Crystal & Space group & Method & Result \\
\hline
hafnium orthosilicate & P2_1, #4 & PBEsol & cell volume (Z = 2) 275.7 Å³; volume per atom 22.97 Å³ \\
HgZnSe2 & Pmc2_1, #26 & r2SCAN & cell volume 207.3 Å³; number of formula units Z 2 \\
Y4ZrN5 & I4/mmm, #139 & r2SCAN & cell volume 280.8 Å³; number of formula units Z 2; volume per atom 14.04 Å³ \\
Ni3As2O8 & P-1, #2 & r2SCAN & cell volume 152.2 Å³; number of atoms in the cell 13; volume per atom 11.71 Å³ \\
ZrTiPt & Imma, #74 & PBEsol & cell volume (12 atoms) 208.8 Å³ \\
PtCu2P2 & P1, #1 & r²SCAN+rVV10 & cell volume 1118 Å³; number of formula units Z 16; volume per atom 13.98 Å³ \\
TiV2C2 & C2/m, #12 & rMS-RPBEl & cell volume (Z = 2) 111.9 Å³ \\
MgSnO2 & P4/nmm, #129 & rev-vdW-DF2 & cell volume (Z = 2) 118.9 Å³ \\